{"compound": "B4TeO8", "space_group": "C2/c", "method": "r²SCAN", "remark": "without LO-TO splitting", "highest phonon wavenumber at q = 0 (without LO–TO splitting) [1/cm]": 1213}
{"compound": "rhombohedral ScCl3(0001)/trigonal Ge2Sb2Te5(0001) stack", "method": "r²SCAN+rVV10 with HSE06 band edges", "valence band offset of ScCl3 with respect to Ge2Sb2Te5 [eV]": -4.24, "conduction band offset of ScCl3 with respect to Ge2Sb2Te5 [eV]": 0.58}
{"compound": "Ni2CuAl3", "space_group": "P-3m1", "method": "HSE12s", "density of electronic states g(E) within roughly 0.2 eV on either side of the Fermi level [states/eV per atom]": 0.198}
{"compound": "InGa3NAs3", "space_group": "P3m1", "method": "PET-OMat-S (machine-learned potential)", "GH [GPa]": 12.58, "Hill Young's modulus EH [GPa]": 35.37, "single-crystal elastic constant C11 [GPa]": 72.37, "single-crystal elastic constant C12 [GPa]": 67.20, "single-crystal elastic constant C13 [GPa]": 37.29, "single-crystal elastic constant C33 [GPa]": 136.6}
{"compound": "RhCu4Al5", "space_group": "P4/m", "method": "PET-OMAD-S (machine-learned potential)", "remark": "doubtful: it relaxed to a cell whose proportions differ from the given one's by over 8%", "bulk modulus B0 [GPa]": 131}
{"compound": "Ca2ZnAl6", "space_group": "C2/m", "method": "r²SCAN", "ε2 at 0.5 eV excluding the intraband (Drude) term": 83, "ε2 at 0.75 eV excluding the intraband (Drude) term": 59, "ε2 at 1 eV excluding the intraband (Drude) term": 47, "ε2 at 1.25 eV excluding the intraband (Drude) term": 42, "ε2 at 1.5 eV excluding the intraband (Drude) term": 36, "ε2 at 2 eV excluding the intraband (Drude) term": 31}
{"compound": "SrCaZnP2", "space_group": "Cmc2_1", "system": "chromium at the zinc position, at the chemical potential limit most favorable to the defect", "method": "r²SCAN with HSE06 band edges", "formation energy with the Fermi level at midgap [eV]": 0.47}
{"compound": "Ca3MgS4", "space_group": "P4/mmm", "method": "r²SCAN", "formation enthalpy [eV per atom]": -2.2}
{"compound": "Sn3GeS4", "space_group": "Pm", "method": "r²SCAN+rVV10 and r²SCAN", "remark": "signs depend on the cell's orientation", "piezoelectric stress coefficient e11 [C m⁻²]": 0.27, "piezoelectric stress coefficient e12 [C m⁻²]": 0.12, "piezoelectric stress coefficient e13 [C m⁻²]": -0.05, "piezoelectric stress coefficient e15 [C m⁻²]": -0.08, "piezoelectric stress coefficient e24 [C m⁻²]": 0.00, "piezoelectric stress coefficient e26 [C m⁻²]": 0.32}
{"compound": "Ta5Cr4", "space_group": "I4/mmm", "method": "r²SCAN", "unit-cell edge length a [Å]": 9.371, "lattice parameter c [Å]": 3.094, "theoretical density [g/cm3]": 13.60, "mean nearest-neighbour distance [Å]": 2.624, "minimum distance from Cr to its nearest neighbors [Å]": 2.595, "longest Cr–X distance (X = first-shell neighbor) [Å]": 3.212}
{"compound": "Ti3In", "space_group": "P4/mmm", "method": "HSE", "formation enthalpy [eV per atom]": -0.1}
{"compound": "RbAgCdSe2", "space_group": "I-4m2", "method": "DFT-LDA", "remark": "doubtful: it includes the strain energy of another functional's geometry", "formation enthalpy [eV per atom]": -0.6}
{"compound": "Y3AlS6", "space_group": "Cmc2_1", "method": "r²SCAN", "peak electromechanical coupling k² of the shear thickness mode [%]": 0.2, "maximum effective transverse piezoelectric coefficient e31,f [C m⁻²]": 0.22, "largest energy harvesting figure of merit e31,f²/ε [GPa]": 0.45}
{"compound": "LaPt2B", "space_group": "P6222", "method": "r²SCAN", "unscreened free-carrier plasma energy ħω_p [eV]": 2.72, "minimum unscreened plasma energy over polarizations [eV]": 2.45, "energy of the lowest plasmon mode [eV]": 11.86, "solar absorptance at zero transmittance [%]": 48, "visible light transmittance of a 10 nm film [%]": 29, "width of the hyperbolic frequency range [eV]": 0.00}
{"compound": "MgSe2O5", "space_group": "Pbcn", "system": "vanadium at the magnesium position", "method": "HSE", "charge-state transition level (−2/−3) referenced to the VBM [eV]": 4.14, "charge-state transition level (−2/−3) under the CBM [eV]": 0.26}
{"compound": "Ta5Ru", "space_group": "C2/m", "method": "GGA-PBEsol", "formation enthalpy [eV per atom]": -0.2}
{"compound": "CrMnAs2", "space_group": "Pmma", "method": "r²SCAN with spin–orbit coupling", "spin-only magnetisation [T]": 1.15}
{"compound": "C49-TiSi2 contact to Si(100), with Li segregated at the interface", "method": "r²SCAN with HSE06 band edges", "remark": "this method failed its lab check", "Schottky barrier Φn [eV]": 0.35, "Schottky barrier Φp [eV]": 0.77}
{"compound": "monoclinic ZrO2", "system": "yttrium at the zirconium position next to carbon at the oxygen position", "method": "PBE0", "remark": "C_O–Y_Zr(+5) may not be converged", "charge-state transition level (+5/+3) referenced to the VBM [eV]": 2.90}
{"compound": "MgFe3Ru3P4", "space_group": "P-6m2", "method": "r²SCAN", "principal EFG component Vzz at the Ru site [×10²¹ V/m²]": -5.31, "EFG asymmetry (Ru)": 0.30, "magnitude of e²qQ/h at the Ru site [MHz]": 59.1, "highest Ru NQR frequency [MHz]": 17.4}
{"compound": "crystalline Mo3W gate on a-HfO2, with 7 interfacial O atoms per nm²", "method": "r²SCAN", "remark": "a learned potential made the glass", "Φm of the separated electrode [eV]": 5.623, "work of separation W_sep without relaxation [J/m2]": 2.979}
{"compound": "RbKHfCl6", "space_group": "I-4", "method": "PET-OMAD-S+D3(BJ) (machine-learned potential)", "wavenumber of the lowest-lying optical phonon at the Brillouin zone centre (negative if imaginary) [1/cm]": 30.21}
{"compound": "CaPt4Al6", "space_group": "P-6m2", "method": "r²SCAN", "width of the hyperbolic frequency range [eV]": 0.00, "mean imaginary dielectric constant ε₂ due to interband transitions at wavelengths of 800 to 2500 nm": 49}
{"compound": "NaBaP3O6N3H3", "space_group": "C2/m", "method": "r²SCAN", "C11 [GPa]": 81.4, "C12 [GPa]": 32.6, "C13 [GPa]": 30.5, "C22 [GPa]": 105, "C23 [GPa]": 26.9, "C33 [GPa]": 92.3}
{"compound": "SnV2O6", "space_group": "P-31m", "system": "(10-12) slab", "method": "r²SCAN", "E_surf [J/m2]": 0.7}
{"compound": "Na2Si2S5", "space_group": "Cmcm", "method": "r²SCAN", "C44 [GPa]": 5.4, "C55 [GPa]": 2.9, "C66 [GPa]": 5.4}
{"compound": "Hf(AsO4)F", "space_group": "C2/m", "system": "T/K = 600", "method": "r²SCAN", "cubic force at classical thermal amplitudes (% of harmonic)": 19, "percentage contribution of four-phonon processes to the scattering of heat-carrying phonons": 18, "percentage contribution of tunneling to thermal conductivity": 21}
{"compound": "Rb2NaScI6", "space_group": "Fm-3m", "method": "r²SCAN+rVV10 shifted to the HSE06 gap", "refractive index n (λ → ∞)": 1.93, "electronic contribution to the dielectric constant": 3.72, "real refractive index (589 nm)": 2.01, "Abbe's number": 14, "direct absorption onset at α = 1 μm⁻¹ [eV]": 3.49, "calculated absorption onset relative to the band gap [eV]": 0.14}
{"compound": "TaMnCoGa", "space_group": "F-43m", "method": "r²SCAN", "mean vibrational frequency [1/cm]": 210, "θD (from mean phonon frequency) [K]": 404, "width of the largest phonon bandgap [1/cm]": 0, "zero-point energy (ZPE) [meV/atom]": 39.1, "cV(298 K) [kJ/(kg K)]": 0.250}
{"compound": "CsMnPuI6", "space_group": "P312", "method": "r²SCAN+U+rVV10 shifted to the HSE06 gap", "direct absorption onset at α = 1 μm⁻¹ [eV]": 3.67, "calculated absorption onset relative to the band gap [eV]": 0.78, "direct absorption onset at α = 10 μm⁻¹ [eV]": 5.02, "α at 589 nm (direct transitions only) [per μm]": 0.00, "ideal solar conversion efficiency of a 0.5 micron thick PV cell without phonon-assisted absorption [%]": 0.8}
{"compound": "CaGa2Se2S2", "space_group": "Cccm", "method": "HSE", "calculated Eg (direct) [eV]": 3.44, "calculated fundamental gap including spin–orbit effects [eV]": 3.14}
{"compound": "AlTe", "space_group": "R3m", "method": "r²SCAN and r²SCAN+rVV10", "ε(0)": 9}